First-principles data

Within r2SCAN, MgCdS<sub>2</sub> (Cm, monoclinic) is found to have an isochoric specific heat capacity (298 K) of 0.448 J g⁻¹ K⁻¹.
Within r2SCAN, SrAg5Al7 (Imm2) is found to have a heat of formation of -0.15 eV atom⁻¹.